Crystal & Space group & Functional & Result \\
\hline
CuBiSeTe & R$\bar{3}$m, no. 166 & HSE06+D3 & cell volume V (hexagonal axes) 643.7 Å³; number of atoms in the cell 24; volume per atom 26.82 Å³ \\
Ti$_{6}$VMn$_{6}$Fe$_{2}$Ga$_{2}$Si & C2/m, no. 12 & DFT-r2SCAN & conventional cell volume (36 atoms) 500.0 Å³ \\
YRhSbO & P4/nmm, no. 129 & DFT-r2SCAN & cell volume (8 atoms) 146.3 Å³ \\
Ba$_{2}$SnTiO$_{6}$ & P4/mmm, no. 123 & DFT-PBEsol & volume of the unit cell 133.3 Å³; number of atoms in the cell 10 \\
Ni & I4/mmm, no. 139 & EAM (force field) & unit cell volume 21.80 Å³; number of atoms in the cell 2; volume per atom 10.90 Å³ \\
HfSnS$_{4}$ & P$\bar{3}$m1, no. 164 & rev-vdW-DF2 & unit cell volume (6 atoms) 134.9 Å³ \\
Co8(AsPO7)(P2O7)3 & P1 & r2SCAN+U & cell volume V (44 atoms) 483.1 Å³ \\
Ba$_{2}$ZrTiO$_{6}$ & Fm$\bar{3}$m, no. 225 & DFT-r2SCAN & volume of the unit cell 549.5 Å³; number of formula units Z 4 \\